Computed values

formula; space group; case; method; remark; result
Na2Mn3O7; P-1; -; r²SCAN+U; -; "mean Bader effective charge QB of Na 0.89 e; mean Bader effective charge QB of Mn 1.99 e; mean Bader effective charge QB of O -1.11 e"
Ba6N3H2Cl; P-3m1; -; HSE06; -; "calculated Eg^dir 1.94 eV; calculated band gap in the presence of spin-orbit coupling 1.93 eV"
LaZn5 (0001)/MgSb2O6 (101) stack, coincidence cell 2; -; -; r²SCAN+rVV10; -; "d_min (film–substrate) 2.02 Å; interface dipole -1.26 eV"
VCr2Si; Ama2; -; r2SCAN; -; "mean V Bader volume 9.8 Å^3; mean Cr Bader volume 11.1 Å^3; mean Si Bader volume 15.1 Å^3"
InBiSe2; R3m, No. 160; -; r²SCAN+rVV10; -; "mean Bi Bader volume 24.0 Å^3; mean In Bader volume 29.4 Å^3; mean Se Bader volume 31.8 Å^3"
AlMoB4; Immm, No. 71; -; r2SCAN; -; "main component Vzz of the EFG tensor at Mo 2.99 ×10²¹ V/m²; Mo quadrupolar asymmetry parameter ηQ 0.17; Mo quadrupolar coupling constant CQ (absolute value) 1.59 MHz; highest-frequency Mo NQR line 0.474 MHz; main component Vzz of the EFG tensor at Al 0.95 ×10²¹ V/m²; Al quadrupolar asymmetry parameter ηQ 0.40"
ordered Al0.5Ga1.5S3; P1, No. 1; -; r2SCAN; without LO-TO splitting; ω_max(Γ) 496 1/cm
HoSb; Fm-3m; no spin; r²SCAN+rVV10; -; formation enthalpy -1.37 eV atom⁻¹
Y0.8Si0.2O1.16N0.29 deposited on 4H-SiC; -; -; r²SCAN with hybrid band edges; a learned potential made the glass; Ev(4H-SiC) - Ev(Y0.8Si0.2O1.16N0.29) 0.933 eV
PtBiTe; P213, No. 198; -; r²SCAN+rVV10; -; "perceptual lightness L* 78; a* (CIELAB colour) 2; CIELAB b* -3; CIELAB chroma 4"
W6TaHf2; C2/m, No. 12; -; HSE12; -; volume per atom 17.0 Å³ per atom
silver hexafluoroantimonate; Fm-3m, No. 225; -; PBEsol; -; formation enthalpy -2.01 eV atom⁻¹
Zn3Cu7Y2; P2/m, No. 10; -; r2SCAN; -; "absorption cross section per particle volume (C_abs/V) for a small sphere immersed in water, 400 to 700 nm 31 μm²/μm³; absorption cross section per particle volume (C_abs/V) for a small sphere immersed in water, 700 to 1350 nm 2.9 μm²/μm³"
Cu2YbLiP2; P-3m1, No. 164; -; r2SCAN; -; "mean Li Bader volume 3.1 Å^3; mean Yb Bader volume 14.9 Å^3; mean Cu Bader volume 13.5 Å^3; mean P Bader volume 21.8 Å^3"
ZnFeSc; Imma, No. 74; -; r2SCAN; -; "main component Vzz of the EFG tensor at Sc -1.90 ×10²¹ V/m²; Sc quadrupolar asymmetry parameter ηQ 0.33; Sc quadrupolar coupling constant CQ (absolute value) 10.1 MHz; highest-frequency Sc NQR line 2.14 MHz; main component Vzz of the EFG tensor at Fe -5.21 ×10²¹ V/m²; Fe quadrupolar asymmetry parameter ηQ 0.23"
Ga2Ca2O2Se3; P-3m1, No. 164; T = 600 K; r²SCAN+rVV10; -; "median mean free path of heat-carrying phonons 24 nm; median phonon group velocity (heat-carrying modes) 2.4 km s⁻¹; thermal-conductivity-weighted median phonon lifetime 9.7 ps"